First-principles data

When MnPd8Te2 (C2/m) is calculated with r2SCAN, the unit cell volume is 369.8 Å³ and the number of formula units Z is 2.
When Ta2AsP (Imm2) is calculated with PBEsol, the unit cell volume is 130.1 Å³, the number of formula units Z is 2 and the volume per atom is 16.26 Å³.